Simulation summary

## Hg<sub>5</sub>Se<sub>4</sub>S(01-12) surface [R3m, rhombohedral], terminated by a half-occupied layer of Hg over Se, Hg, Se, Hg, Se, Hg and S
r2SCAN+rVV10 results
workfunction: 5.53 eV

## CaCu<sub>5</sub>(10-11) surface [P6/mmm, hexagonal], terminated by Cu over Cu and Cu
r²SCAN results
workfunction: 4.24 eV

## FeCo<sub>6</sub>Ni<sub>2</sub>, (001)-cut slab, roughly 10 angstroms thick, using the ordered phase's crystallographic axes, outermost cobalt atoms replaced by manganese
PBEsol results
workfunction: 4.48 eV

## V<sub>4</sub>SiC<sub>3</sub>(10-10) surface [P6<sub>3</sub>/mmc, hexagonal]
r²SCAN results
workfunction: 4.19 eV

## LiEu<sub>2</sub>IrO<sub>6</sub>(001) surface [P2<sub>1</sub>/c, monoclinic], terminated by a half-occupied layer of Eu<sub>2</sub>O<sub>2</sub> over 2 O, LiIr, 2 O, Eu<sub>2</sub>O<sub>2</sub> and 2 O
r²SCAN results
workfunction: 3.25 eV

## Ca2PtAu [Amm2], (010) surface, 3.9 Å film
rev-vdW-DF2 results
workfunction: 2.66 eV

## MgFeIr<sub>2</sub>(110) surface [Fm-3m, cubic], d<sub>slab</sub> = 6.4 Å
PBEsol results
workfunction: 4.61 eV

## Sr<sub>8</sub>N<sub>4</sub>S(311) surface [F-43m, cubic], terminated by a half-occupied layer of Sr over N, 2 Sr, Sr and Sr
r2SCAN+rVV10 results
workfunction: 2.33 eV

## MAX-phase Mo<sub>2</sub>GaC(0001) surface, terminated by Ga over Mo
r²SCAN results
workfunction: 4.61 eV

## LuNi3Cu2 [R3m], (11-20) surface, no spin
r²SCAN results
workfunction: 4.00 eV

## Ba<sub>6</sub>Pd<sub>2</sub>Ag(10-11) surface [P-31m, trigonal], terminated by Ba over Ba and Pd
r²SCAN results
workfunction: 2.29 eV

## Mg<sub>3</sub>La<sub>2</sub>Zn<sub>3</sub>(11-20) surface [R3m, rhombohedral], d<sub>slab</sub> = 10.0 Å
WC results
workfunction: 2.67 eV